Compound	Symmetry	Method	Volume-normalized absorption cross section of a small nanosphere in water (400–700 nm) [μm²/μm³]	Volume-normalized absorption cross section of a small nanosphere in water (700–1350 nm) [μm²/μm³]
Zr4Ru5Al	No. 123	r2SCAN	9.4	4.6
Ti2NiGa3	No. 25	r2SCAN	12	4.9